DFT results

[r2SCAN] ordered In0.75Al1.25O3 (Ia-3d): rms displacement along one axis at 0 K (In) = 0.034 Å, rms displacement along one axis at 0 K (Al) = 0.042 Å, rms displacement along one axis at 0 K (O) = 0.053 Å
[r²SCAN+U] AlV3O9 (C2/c): bulk modulus = 49 GPa
[r2SCAN] CrB-type YGe (Cmcm), (001) surface, ending in YGe over YGe: outer atoms move out from slab middle (Y) = 0.03 Å, outer atoms move out from slab middle (Ge) = 0.10 Å
[r2SCAN] Mn2Pd4AlSn (R-3m): net moment = 1.11 μB per atom
[HSE06] indium arsenide (Fm-3m), at the lattice parameters of InSb: density of states within about 0.2 eV of the Fermi level = 0.594 states/eV per atom, mean Fermi velocity = 8.895 10⁵ m/s
[r2SCAN] LaBiO4 (C2/c), T/K = 300: frequency below which heat is carried (50%) = 53 cm-1, frequency below which heat is carried (90%) = 203 cm-1
[HSE06 with spin–orbit coupling] Sn3SeS2 (P-3m1), hole carriers: Seebeck coefficient at 300 K (doping 1e+19 per cm³) = 234 μV/K, Seebeck coefficient at 300 K (doping 1e+20 per cm³) = 73 μV/K, Seebeck coefficient at 300 K (doping 1e+21 per cm³) = 35 μV/K
[HSE06] C16H11Cl2CuN3O2 (P-1): sizes of the largest moments within atomic spheres (Cu) = 0.69 μB
[r2SCAN] Nb5Rh (C2/m): energy of formation = -0.22 eV per atom
[r2SCAN] Pb2HIO6 (P1): electron density of states mass = 1.1 m_e, effective density of conduction states at 300 K = 2.9e+19 per cm³, distance to the next conduction band = 2.32 eV, hole mass = 1.7 m_e, hole density of states mass = 3.1 m_e, effective density of valence states at 300 K = 1.4e+20 per cm³
[HSE06 with spin–orbit coupling] rhombohedral KNbO3 (R3m), electrons: highest power factor over relaxation time (with a coefficient of at least 100 microvolt per K, 300 K) = 18 ×10¹⁰ W/(m K² s)
[rVV10] Ar (Pm-3n) (remark: doubtful: two programs disagree under rVV10): lowest optical phonon at the zone centre (negative if imaginary) = 14.01 cm⁻¹